DFT results

formula	space group	method	remark	result
Ta$_{2}$MgN$_{4}$	Cmcm	HSE06 with spin–orbit coupling	-	undoped Seebeck coefficient (a, 900 K) -342 μV/K; undoped Seebeck coefficient (b, 600 K) 308 μV/K; undoped Seebeck coefficient (b, 900 K) 98 μV/K; undoped Seebeck coefficient (c, 600 K) 498 μV/K; undoped Seebeck coefficient (c, 900 K) 362 μV/K
Ga$_{4}$La$_{3}$Cl	I4/mcm	r²SCAN with spin–orbit coupling	The undoped crystal's own electrons and holes change the coefficient by 10 μV/K or more up to 10²¹ per cm³ at 300 K, up to 10²¹ at 600 K and up to 10²¹ at 900 K, and the second set's often at heavier doping and lower temperature too. Those values, of which some even have their sign reversed, hang on the overlap, and on giving electrons and holes the same relaxation time. r2SCAN can close a real gap. HSE06 gives these bands no gap	undoped Seebeck coefficient (300 K) -4 μV/K; undoped Seebeck coefficient (600 K) -2 μV/K; undoped Seebeck coefficient (900 K) 3 μV/K
SbAsSe$_{3}$	P2$_{1}$/m	r²SCAN with spin–orbit coupling	The undoped crystal's own electrons and holes change the coefficient by 10 μV/K or more up to 10¹⁹ per cm³ at 600 K and up to 10²⁰ at 900 K, and the second set's often at heavier doping and lower temperature too. Those values, of which some even have their sign reversed, hang on the gap, and on giving electrons and holes the same relaxation time. r2SCAN usually makes a gap too narrow. HSE06 gives these bands a gap of 0.54 eV	undoped Seebeck coefficient (best conducting, 300 K) -128 μV/K; undoped Seebeck coefficient (best conducting, 600 K) -60 μV/K; undoped Seebeck coefficient (best conducting, 900 K) -37 μV/K; undoped Seebeck coefficient (second, 600 K) -73 μV/K; undoped Seebeck coefficient (second, 900 K) 2 μV/K
CdHg$_{2}$S$_{3}$	Cc	HSE06 with spin–orbit coupling	-	undoped Seebeck coefficient (best conducting, 600 K) -552 μV/K; undoped Seebeck coefficient (best conducting, 900 K) -345 μV/K; undoped Seebeck coefficient (second, 600 K) -550 μV/K; undoped Seebeck coefficient (second, 900 K) -344 μV/K; undoped Seebeck coefficient (third, 600 K) -555 μV/K; undoped Seebeck coefficient (third, 900 K) -347 μV/K
Ag3AsS3	R3c	r²SCAN with spin–orbit coupling	-	undoped Seebeck coefficient (a, 900 K) 113 μV/K; undoped Seebeck coefficient (c, 900 K) -318 μV/K
CuInTiS4	Imma	r²SCAN with spin–orbit coupling	The undoped crystal's own electrons and holes change the coefficient by 10 μV/K or more up to 10¹⁹ per cm³ at 300 K, up to 10²⁰ at 600 K and up to 10²¹ at 900 K, and the second set's often at heavier doping and lower temperature too. Those values hang on the gap, and on giving electrons and holes the same relaxation time. r2SCAN can close a real gap. HSE06 gives these bands a gap of 0.58 eV	undoped Seebeck coefficient (a, 300 K) 45 μV/K; undoped Seebeck coefficient (a, 600 K) 7 μV/K; undoped Seebeck coefficient (a, 900 K) -9 μV/K; undoped Seebeck coefficient (b, 300 K) -123 μV/K; undoped Seebeck coefficient (b, 600 K) -42 μV/K; undoped Seebeck coefficient (b, 900 K) 7 μV/K
ordered In$_{0.5}$Al$_{0.5}$Se	C2/c	r²SCAN with spin–orbit coupling	The undoped crystal's own electrons and holes change the coefficient by 10 μV/K or more up to 10¹⁸ per cm³ at 600 K and up to 10¹⁹ at 900 K, and the second set's often at heavier doping and lower temperature too. Those values, of which some even have their sign reversed, hang on the gap, and on giving electrons and holes the same relaxation time. r2SCAN usually makes a gap too narrow. HSE06 gives these bands a gap of 0.56 eV	undoped Seebeck coefficient (best conducting, 300 K) -502 μV/K; undoped Seebeck coefficient (best conducting, 600 K) -307 μV/K; undoped Seebeck coefficient (best conducting, 900 K) -250 μV/K; undoped Seebeck coefficient (second, 300 K) 119 μV/K; undoped Seebeck coefficient (second, 600 K) 108 μV/K; undoped Seebeck coefficient (second, 900 K) 106 μV/K
AlPt$_{2}$Hf$_{2}$Sb	I$\bar{4}$2d	r²SCAN with spin–orbit coupling	The undoped crystal's own electrons and holes change the coefficient by 10 μV/K or more up to 10¹⁸ per cm³ at 900 K, and the second set's often at heavier doping and lower temperature too. Those values hang on the gap, and on giving electrons and holes the same relaxation time. HSE06 gives these bands a gap of 1.24 eV	undoped Seebeck coefficient (a, 600 K) -172 μV/K; undoped Seebeck coefficient (a, 900 K) -183 μV/K; undoped Seebeck coefficient (c, 600 K) -149 μV/K; undoped Seebeck coefficient (c, 900 K) -137 μV/K
BiS$_{2}$ (bismuth disulfide)	C2/m	r²SCAN with spin–orbit coupling	The undoped crystal's own electrons and holes change the coefficient by 10 μV/K or more up to 10¹⁸ per cm³ at 900 K, and the second set's often at heavier doping and lower temperature too. Those values hang on the gap, and on giving electrons and holes the same relaxation time. r2SCAN usually makes a gap too narrow. HSE06 gives these bands a gap of 1.23 eV	undoped Seebeck coefficient (600 K) 109 μV/K; undoped Seebeck coefficient (900 K) 113 μV/K
InO	I4/mmm	r²SCAN with spin–orbit coupling	-	undoped Seebeck coefficient (a, 600 K) -840 μV/K; undoped Seebeck coefficient (a, 900 K) -560 μV/K; undoped Seebeck coefficient (c, 600 K) -108 μV/K; undoped Seebeck coefficient (c, 900 K) -73 μV/K
K2PtTe2	Immm	r²SCAN with spin–orbit coupling	The undoped crystal's own electrons and holes change the coefficient by 10 μV/K or more up to 10¹⁹ per cm³ at 900 K, and the second set's often at heavier doping and lower temperature too. Those values, of which some even have their sign reversed, hang on the gap, and on giving electrons and holes the same relaxation time. r2SCAN usually makes a gap too narrow. HSE06 gives these bands a gap of 1.39 eV	undoped Seebeck coefficient (600 K) -538 μV/K; undoped Seebeck coefficient (900 K) -371 μV/K
Sb$_{8}$Te$_{9}$	R$\bar{3}$m	HSE06 with spin–orbit coupling	-	undoped Seebeck coefficient (a, 300 K) 42 μV/K; undoped Seebeck coefficient (a, 600 K) 1 μV/K; undoped Seebeck coefficient (a, 900 K) -17 μV/K